| Formula | Space group | System | Method | Work function φ [eV] |
|---|---|---|---|---|
| Ti₂MoAl | - | thin film exposing the (110) face, thickness ≈ 14 Å, Ta substituted for the outermost Ti | hybrid DFT (HSE06) | 5.04 |
| SrZnSb2 | Pnma | (100) surface, ending in half a plane of Sr over 2 Sb | r2SCAN+rVV10 | 1.93 |
| TiV₇O₁₂ | P1, #1 | (001)-oriented surface, outermost layer 2 O, subsurface 2 V | DFT (r2SCAN) | 3.57 |
| Rh2Te | Pnma | (101) surface | DFT (PBEsol) | 4.51 |
| Pt₂CuZn | I4/mmm, #139 | (101)-oriented surface, outermost layer a half layer of Zn, subsurface Pt | DFT (r2SCAN) | 4.79 |
| HfNb₂C₃ | P3̄m1, #164 | (101̄1)-oriented surface, outermost layer Hf, subsurface C | DFT (r2SCAN) | 3.36 |
| Li₄Ag₃Se | Cmcm, #63 | (021)-oriented surface | DFT (r2SCAN) | 3.05 |
| Ca₃NiAl₃Si₂ | P6̄2m, #189 | (101̄0)-oriented surface, 11.8 Å thick film | HISS | 3.07 |
| PdAl | P2₁3, #198 | (111)-oriented surface, outermost layer Al, subsurface 3 Pd | DFT (r2SCAN) | 4.52 |
| Zr₃NiIr₂GaAl₂ | Amm2, #38 | (010)-oriented surface, outermost layer a half layer of Al, subsurface Ir | DFT (r2SCAN) | 4.27 |
| Ag₄Te₅S | Pmmn, #59 | (201)-oriented surface | DFT (r2SCAN) | 5.23 |
| Tm₂Al₃Si₂ | C2/m, #12 | (001)-oriented surface, outermost layer Si, subsurface Tm | DFT (r2SCAN) | 3.86 |
| TiTa₃PbB₄ | Immm, #71 | (001)-oriented surface | DFT (r2SCAN) | 4.31 |
| CaRu₂GeAs | I4mm, #107 | (100)-oriented surface, 6.3 Å thick film | DFT (r2SCAN) | 4.23 |
| ScHfB₄ | Immm, #71 | (101)-oriented surface | DFT (PBEsol) | 3.54 |
| BaRh₂GaGe | I4mm, #107 | (001)-oriented surface, outermost layer a half layer of Ba, subsurface Ge | DFT (r2SCAN) | 1.37 |